Calculated properties

BaAg3Sb2 (C2/m) / DFT-PBEsol / volume of the unit cell 598.5 Å³ / number of atoms in the cell 24 / volume per atom 24.94 Å³
Ra2TiSnO6 (P63mc) / DFT-r2SCAN / cell volume (Z = 2) 299.0 Å³ / volume per atom 14.95 Å³
RbK2Li(SO4)2 (P-3m1) / DFT-r2SCAN / unit-cell volume (14 atoms) 197.1 Å³
Co1 Fe4 (Fmmm) / DFT-PBE / unit-cell volume 229.6 Å³ / number of formula units Z 4
Na3SnSbO6 (P1) / DFT-r2SCAN / unit cell volume (Z = 1) 143.9 Å³
Ru1 Si1 Zr1 (P6̄2m) / PET-OMAD-S (machine-learned potential) / conventional cell volume (Z = 3) 140.0 Å³
Hf2SnP (P63/mmc) / DFT-r2SCAN / unit cell volume (Z = 2) 163.8 Å³ / volume per atom 20.48 Å³
CsGeAsTe3 (P21/m) / r²SCAN+rVV10 / unit cell volume (Z = 2) 424.1 Å³